Calculated properties

orthorhombic Au2Al (#36) by r²SCAN-L => cell volume 210.3 Å³, number of atoms in the cell 12